r²SCAN+rVV10 predicts that CsCeHgTe3 (Cmcm) has an E_hull of 0.0 meV/atom, a cohesive energy per atom of 3.44 eV per atom, a D_calc of 6.18 g/cm3 and an E_form (SOC) of -1.219 eV per atom.
r²SCAN+rVV10 gives C8H6CdClN3O3S (P21) a main component V_zz of the EFG tensor at Cl of -7.16 ×10²¹ V/m², an electric field gradient asymmetry η at the chlorine nucleus of 0.28, an absolute value of eQV_zz/h at the chlorine nucleus of 14.1 MHz and a highest-frequency Cl NQR line of 7.16 MHz.
DFT-r2SCAN gives Y2Zn2Ge3 (Cmcm) a free-carrier plasma energy without interband screening of 2.32 eV, a minimum unscreened plasma energy over polarizations of 2.05 eV, a first (lowest) plasmon energy of 15.31 eV, an absorptance averaged over the solar spectrum in the opaque limit of 44 %, a visible light transmittance of a 10 nm film of 22 % and an energy width ΔE of the hyperbolic window of 0.00 eV.
r²SCAN with spin–orbit coupling gives Sr2SiSe4 (Ama2) a VB spin splitting of 3 meV, a spin-splitting parameter α of the valence band of 0.12 eV Å and a CB spin splitting of 0.00 meV.
r²SCAN+rVV10 with HSE06 band edges gives C_{N} in FeOCl-type titanium nitride bromide (equilibrated with the crystal's decomposition phases) (remark: further charges may be stable) a defect formation energy ΔH_D,q (q = +1, E_F = E_V) of 2.25 eV, a defect formation energy ΔH_D,q (q = 0, E_F = E_V) of 3.55 eV and a defect formation energy ΔH_D,q (q = -1, E_F = E_V) of 3.58 eV.
DFT-r2SCAN gives TlCuTeS3 (Cmcm) a Fermi-level DOS including spin-orbit effects of 0.31 per eV per atom.
r²SCAN and r²SCAN+rVV10 predicts that In2SiTe6 (C2/c) has a highest polar LO phonon frequency of 375 cm⁻¹.
DFT (LDA) predicts that AuAlS2 (R-3m) has an elastic stiffness constant C13 of 60.00 GPa, an elastic stiffness constant C33 of 374.3 GPa, an elastic stiffness constant C44 of 12.60 GPa, a VRH Poisson's ratio of 0.346, a longitudinal acoustic velocity (polycrystalline average) of 4.579 km/s and a polycrystalline transverse sound velocity of 2.220 km/s.
DFT-r2SCAN gives Cr3SnS8 (R-3m) a formation enthalpy of -0.6 eV per atom.
DFT-r2SCAN gives Y3RuIr2 (P-3m1) a second-order elastic constant C11 of 212 GPa, a second-order elastic constant C12 of 94.3 GPa, a second-order elastic constant C13 of 96.2 GPa, a second-order elastic constant C33 of 211 GPa, a second-order elastic constant C44 of 59.8 GPa and a second-order elastic constant C14 of -2.3 GPa.
r²SCAN shifted to the HSE06 gap with spin–orbit coupling predicts that C2H5IN6PbS (P21/c) has a long-wavelength limit of the optical refractive index n_∞ of 2.05, a high-frequency relative permittivity of 4.20, a n(589 nm) of 2.15, a birefringence in the long-wavelength limit of 0.090, a 589 nm birefringence of 0.144 and an Abbe number (ν_d) of 14.
DFT-r2SCAN gives LaPd3PtB (P6/mmm) a formation enthalpy of -0.7 eV per atom.
r²SCAN+rVV10 gives Fm-3m GdSb(100) on Cmc21 Sr2Nb2O7(010) (remark: this method failed a lab check: work of separation) a separation work of 0.55 J/m².
DFT-r2SCAN gives Ca2Cu3 (Immm) an ε_1 at 633 nm of -9.5 and an absorptive part ε_2 of the complex permittivity for 633 nm light of 9.0.
DFT-r2SCAN gives PrRu2Al10 (Cmcm) a free-carrier plasma energy without interband screening of 2.23 eV, a minimum unscreened plasma energy over polarizations of 2.07 eV, a first (lowest) plasmon energy of 16.80 eV, an absorptance averaged over the solar spectrum in the opaque limit of 43 %, a visible light transmittance of a 10 nm film of 14 % and an energy width ΔE of the hyperbolic window of 0.00 eV.
DFT-r2SCAN predicts that amorphous Ge0.28As0.27Te0.26S0.19 (remark: a learned potential made the glass) has a static dielectric constant ε_0 of 15.583.